DFT results

r²SCAN gives Ca8Pd2Sn in C2/m a formation energy relative to the convex hull of 78 meV/atom, a crystal binding energy relative to isolated atoms of 3.00 eV/atom, a density of states at the Fermi level of 0.49 per eV per atom, a bare Sommerfeld coefficient of 12.8 mJ/(mol K²), a calculated density of 3.16 g/cm3 and a formation enthalpy with spin-orbit coupling of -0.437 eV/atom.
PBEsol+DMFT predicts that Cu5Co6Ga in Cmmm has an electronic specific heat coefficient of 214.8 mJ/(mol K²).
r²SCAN+rVV10 gives SrPa2Cl11 in I4/mcm a formation energy relative to the convex hull of 88 meV/atom, a crystal binding energy relative to isolated atoms of 4.44 eV/atom, a density of states at the Fermi level of 0.80 per eV per atom, a bare Sommerfeld coefficient of 26.3 mJ/(mol K²), a calculated density of 3.36 g/cm3 and a formation enthalpy with spin-orbit coupling of -2.293 eV/atom.
r²SCAN predicts that Sc8RhZn2 in C2/m has a formation energy relative to the convex hull of 39 meV/atom, a crystal binding energy relative to isolated atoms of 4.02 eV/atom, a density of states at the Fermi level of 0.64 per eV per atom, a bare Sommerfeld coefficient of 16.7 mJ/(mol K²) and a calculated density of 4.27 g/cm3.
r²SCAN predicts that B2 ErZn in Pm-3m has a 50 K vibrational entropy of 15.0 J/(mol K), a 100 K vibrational entropy of 39.2 J/(mol K), a 200 K vibrational entropy of 70.4 J/(mol K), a 298 K vibrational entropy of 89.8 J/(mol K), a 600 K vibrational entropy of 124.2 J/(mol K) and a 1000 K vibrational entropy of 149.6 J/(mol K).
PBEsol+DMFT gives SrZrPd2 in P4/mmm an electronic specific heat coefficient of 6.312 mJ/(mol K²).
r²SCAN predicts that Hf2Ti4In3N3 in C2/c has a formation energy relative to the convex hull of 10 meV/atom, a crystal binding energy relative to isolated atoms of 5.59 eV/atom, a density of states at the Fermi level of 0.47 per eV per atom, a bare Sommerfeld coefficient of 13.4 mJ/(mol K²), a calculated density of 8.56 g/cm3 and a formation enthalpy with spin-orbit coupling of -1.177 eV/atom.
r²SCAN+rVV10 gives Rb2(N3)I in P4/mbm a 50 K vibrational entropy of 43.8 J/(mol K), a 100 K vibrational entropy of 101.4 J/(mol K), a 200 K vibrational entropy of 175.2 J/(mol K), a 298 K vibrational entropy of 222.6 J/(mol K), a 600 K vibrational entropy of 312.0 J/(mol K) and a 1000 K vibrational entropy of 382.8 J/(mol K).
PBEsol+DMFT gives Ag2Co8Ni in C2/m an electronic specific heat coefficient of 350.8 mJ/(mol K²).
r²SCAN gives Sr2Pd4CuP3 in P-4m2 a formation energy relative to the convex hull of 90 meV/atom, a crystal binding energy relative to isolated atoms of 4.18 eV/atom, a density of states at the Fermi level of 0.48 per eV per atom, a bare Sommerfeld coefficient of 11.3 mJ/(mol K²) and a calculated density of 7.00 g/cm3.
r²SCAN+rVV10 predicts that Sr8Au2N in C2/m has a formation energy relative to the convex hull of 71 meV/atom, a crystal binding energy relative to isolated atoms of 2.98 eV/atom, a density of states at the Fermi level of 0.55 per eV per atom, a bare Sommerfeld coefficient of 14.3 mJ/(mol K²), a calculated density of 4.31 g/cm3 and a formation enthalpy with spin-orbit coupling of -0.436 eV/atom.
r²SCAN predicts that Sr3Al5 in P6_3/mmc has a formation energy relative to the convex hull of 1 meV/atom, a crystal binding energy relative to isolated atoms of 3.21 eV/atom, a density of states at the Fermi level of 0.35 per eV per atom, a bare Sommerfeld coefficient of 6.56 mJ/(mol K²) and a calculated density of 3.13 g/cm3.
r²SCAN gives ScNiCu4 in F-43m a formation energy relative to the convex hull of 61 meV/atom, a crystal binding energy relative to isolated atoms of 4.19 eV/atom, a density of states at the Fermi level of 0.77 per eV per atom, a bare Sommerfeld coefficient of 10.86 mJ/(mol K²) and a calculated density of 7.68 g/cm3.
PBEsol+DMFT predicts that Y3Ru2Ag in P4/mmm has an electronic specific heat coefficient of 7.248 mJ/(mol K²).
r²SCAN gives Ti2MnNi2Al5 in P4/mbm a formation energy relative to the convex hull of 76 meV/atom, a crystal binding energy relative to isolated atoms of 4.46 eV/atom, a density of states at the Fermi level of 0.46 per eV per atom, a bare Sommerfeld coefficient of 10.9 mJ/(mol K²) and a calculated density of 4.66 g/cm3.
r²SCAN predicts that Sc2S3 in R-3 has an isochoric heat capacity C_V at T = 50 K of 18.0 J/(mol K), an isochoric heat capacity C_V at T = 100 K of 58.0 J/(mol K), an isochoric heat capacity C_V at T = 200 K of 99.0 J/(mol K), an isochoric heat capacity C_V at T = 298 K of 112.0 J/(mol K), an isochoric heat capacity C_V at T = 600 K of 121.5 J/(mol K) and an isochoric heat capacity C_V at T = 1000 K of 123.5 J/(mol K).